DFT results

Compound & Symmetry & Case & Theory & Sommerfeld coefficient γ [mJ/(mol K²)] \\
\hline
D022 Ga$_3$Nb & - & +1.6% strain along the [001] axis, no transverse cell relaxation & PBEsol+DMFT & 1.916 \\
Au$_2$HfTi & C2/m & - & PBEsol+DMFT & 26.944 \\
ErNi2Ge2 & I4/mmm, no. 139 & - & PBEsol+DMFT & 8.640 \\
Co$_4$CuPd & P$\bar{6}$ & same cell size and shape as Co$_4$NiCu & PBEsol+DMFT & 121.26 \\
hexagonal nickel(II) telluride (NiTe) & - & - & PBEsol+DMFT & 3.480 \\
Cu$_2$Ir$_2$O$_5$S & Cm & - & PBEsol+DMFT & 20.03 \\
CoCu$_2$In$_2$ & P3m1 & - & PBEsol+DMFT & 13.355 \\
CN$_2$NbTi$_2$ & I4mm & - & PBEsol+DMFT & 5.106 \\